DFT results

crystal & space group & case & functional & highest phonon energy [meV] \\
\hline
zinc-blende MgSe & F-43m & electrons & PBEsol on HSE06 bands & 43 \\
IrTe2 & C2/m & - & PBEsol with spin–orbit coupling & 26 \\
La-Mg-Ni-Cu compound La$_{2}$Mg$_{4}$NiCu & Amm2 & - & r2SCAN & 32 \\
Sc-Mg-Rh-In compound Sc$_{2}$MgRh$_{4}$In & P4/mmm & - & r2SCAN & 40 \\
YB (yttrium boride) & R$\bar{3}$m & - & r2SCAN & 80 \\
Y3Si5 & Fdd2 & - & r2SCAN & 51 \\
ordered Cd$_{0.125}$Zn$_{0.875}$Se & F$\bar{4}$3m & free carriers (electrons) & PBEsol on HSE06 bands & 30 \\
Ta4N5 & I4/m & - & PBEsol with spin–orbit coupling & 90 \\
barium monogermanide & Cmcm & - & r2SCAN & 23 \\
Yb-Ni-Al compound YbNiAl & P$\bar{6}$2m & - & PBEsol with spin–orbit coupling & 39 \\
Ba-Pd-Zn compound BaPd$_{3}$Zn$_{2}$ & P6/mmm & - & r2SCAN & 31 \\
thiospinel Ir$_{2}$CuS$_{4}$ & Fd$\bar{3}$m & - & r2SCAN & 50 \\
ordered ZrGe$_{0.5}$Si$_{0.5}$Te & P$\bar{4}$m2 & - & r2SCAN & 39 \\